Calculated properties

r2SCAN with HSE06 band edges run on CuGa2 on SiGe(110) (remark: this method failed its lab check) finished: electron Schottky barrier = 0.88 eV, hole Schottky barrier = 0.15 eV
r2SCAN meta-GGA run on Ni2CuZn3 (P4/mmm) finished: EFG Vzz (Ni) = 1.75 ×10²¹ V/m², ηQ(Ni) = 0.00, absolute value of the nuclear quadrupole coupling constant of nickel = 6.86 MHz, highest pure quadrupole resonance frequency of nickel = 3.43 MHz, EFG Vzz (Cu) = 1.63 ×10²¹ V/m², ηQ(Cu) = 0.00
SevenNet-l3i5 (machine-learned potential) run on orthorhombic Ni₂SnZr₂ (No. 65), +1.5% biaxial strain in the (010) plane, other dimensions held finished: total energy per atom referenced to zero strain = 4.880 meV/atom, mean in-plane stress σ∥ (positive = tensile) = 2.866 GPa
DFT (PBEsol) run on Ti2HfC (P63/mmc) (remark: without LO-TO splitting) finished: highest optical phonon frequency at Γ = 629 cm⁻¹
r2SCAN+rVV10 run on monoclinic Ag₂CdCl₈Tl (No. 10) finished: effective mass of electrons along the crystallographic b axis = 1.6 mₑ
r2SCAN meta-GGA run on orthorhombic Mg₂N₄PSc (No. 31) finished: electron Fröhlich coupling constant = 1.81, e⁻ polaron binding energy = 168 meV, electron-polaron mass m_pol = 2.2 mₑ, hole Fröhlich parameter αh = 2.69, binding energy E_pol of a hole polaron = 254 meV, average longitudinal optical (LO) phonon energy = 91 meV
r2SCAN meta-GGA run on monoclinic As₂CoCuHf₄ (No. 6) finished: magnitude of the Co spin magnetic moment with spin-orbit coupling = 0.80 Bohr magnetons
r2SCAN+rVV10 run on trigonal BaSb₂O₆ (112̄0) covered by cubic Cr (100) (remark: this method failed a lab check: work of separation) finished: work of separation per unit area = 3.07 J/m2
r2SCAN meta-GGA run on MgCoPt2 (P4/mmm) finished: energy above the convex hull = 74 meV/atom, energy of cohesion = 4.93 eV per atom, crystallographic density Dx = 13.63 g cm⁻³, ΔHf (incl. SOC) = -0.455 eV per atom
r2SCAN meta-GGA run on tetragonal LiO₅SbTh₃ (No. 129) finished: formation energy = -3.38 eV per atom
r2SCAN meta-GGA run on GaN (0001̄)–ScPd₃ interface finished: γ_int = 0.95 J/m2
r2SCAN meta-GGA run on monoclinic C₃CaS₆Ta₆ (No. 12) finished: rigidity modulus = 59.9 GPa, Young's modulus E = 149 GPa, Poisson's ratio (μ) = 0.24, crystallographic density Dx = 8.20 g cm⁻³, B = 91.2 GPa, Ranganathan–Ostoja-Starzewski anisotropy index = 1.2
r2SCAN+rVV10 run on hexagonal Na₃As (0001) covered by hexagonal YB₂ (101̄1) (remark: this method failed a lab check: work of separation) finished: work of separation per unit area = 0.849 J/m2
r2SCAN meta-GGA run on orthorhombic Al₄Au₅ (No. 71) finished: partial DOS of Au 5d states at EF per eV and Au atom = 0.059, partial DOS of Al 3p states at EF per eV and Al atom = 0.20
r2SCAN+U run on CoP4O12 (P-1) finished: calculated Eg (direct) = 1.31 eV
DFT (PBEsol) run on rhombohedral Al₅AsN₂Sb₂ (No. 160) (remark: without LO-TO splitting) finished: highest optical phonon frequency at Γ = 676 cm⁻¹
revTPSS run on rutile F₂Fe finished: lattice constant a = 4.679 angstrom, lattice constant c = 3.339 angstrom; vs measured: a = 4.697, c = 3.309 Å (rutile)
r2SCAN meta-GGA run on triclinic CuF₆Zr (No. 2), at 300 K finished: lattice thermal conductivity along the a axis within a single 100 nm grain = 2.1 W/m·K, b-axis κph within one 100 nm crystallite = 1.7 W/m·K, lattice contribution to the thermal conductivity along c within one grain of size 100 nm = 2.5 W/m·K
Boltzmann equation in r2SCAN+rVV10 run on tetragonal Cs₂HgSnTe₄ (No. 125) finished: proportion of κL due to wave-like phonon tunnelling at 300 K (Boltzmann equation, r2SCAN) = 14.00 %, r2SCAN Boltzmann-transport lattice thermal conductivity anisotropy (highest/lowest direction) at 300 K = 1.67, κ_lat along the lowest-conductivity axis (T = 300 K, BTE, r²SCAN) = 0.50 W/m·K, average phonon linewidth-to-frequency ratio at 300 K from the Boltzmann transport equation with r2SCAN = 4.10 %, average κ_lat (r2SCAN+vdW, 300 K) = 0.61 W/m·K
r2SCAN meta-GGA run on cubic Cu₂HfMg (No. 225) finished: average QTAIM atomic volume of Mg = 5.5 Å^3, average QTAIM atomic volume of Hf = 15.6 Å^3, average QTAIM atomic volume of Cu = 20.7 Å^3
r2SCAN meta-GGA run on rhombohedral Ga₄Mn₂Mo₃Ru₆Sc (No. 166) finished: net magnetic moment μ = 0.00 Bohr magnetons per atom
r2SCAN meta-GGA run on trigonal AlCr₂KO₈ (No. 164) finished: energy above the convex hull = 0.0 meV/atom, energy of cohesion = 5.07 eV per atom, crystallographic density Dx = 2.84 g cm⁻³
r2SCAN meta-GGA run on tetragonal B₂PRh₅Sc₂ (No. 127) finished: ρ × λ (worst axis) = 61.8 ×10⁻¹⁶ Ω m²
r2SCAN meta-GGA run on cubic MnRuSnTa (No. 216) finished: average on-site harmonic force constant for tantalum = 217 N/m, average on-site harmonic force constant for manganese = 185 N/m, average on-site harmonic force constant for ruthenium = 243 N/m, average on-site harmonic force constant for tin = 228 N/m
r2SCAN+rVV10 run on In3TeSe3 (R-3) (remark: without LO-TO splitting) finished: highest optical phonon frequency at Γ = 200 cm⁻¹
r2SCAN meta-GGA run on hexagonal AlFeNb (No. 189) finished: ρ × λ (worst axis) = 137 ×10⁻¹⁶ Ω m²
r2SCAN meta-GGA run on TaNbW6 (Cmmm), neutral Ta-on-Nb antisite, 32-atom cell finished: density of electronic states g(E) within roughly 0.4 eV on either side of the Fermi level = 0.393 states/eV per atom
r2SCAN+rVV10 run on monoclinic Br₈K₂Pb₃ (No. 12) finished: average volume per atom = 38.6 Å3/atom
HSE06 hybrid DFT run on HfO₄Zr (No. 7), defect pair of Ga replacing Hf and Sc replacing Hf, an ordered alloy (remark: Ga_Hf–Sc_Hf(-4) can rearrange into a lower defect; some electrons of Ga_Hf–Sc_Hf(-4) may be the host's own; the host may rearrange around Ga_Hf–Sc_Hf(-4)) finished: metastable transition level ε(4-/3-) measured from the VBM = 5.27 eV, metastable transition level ε(4-/3-) measured down from the CBM = 0.31 eV
r2SCAN+rVV10 run on Sb2O2BrF (P-1) finished: rigidity modulus = 11 GPa, Young's modulus E = 29 GPa
r2SCAN meta-GGA run on Mg4Ta6Mo6InGeC9 (C2/m) finished: crystallographic density Dx = 9.17 g cm⁻³, energy of cohesion = 6.42 eV per atom, total density of states (TDOS) at EF = 0.30 per eV per atom
r2SCAN meta-GGA run on Mn3Au5 (P4/mmm) finished: relative change in magnetic moment per unit volumetric strain, (dM/M)/(dV/V) = 0.32, B = 127 GPa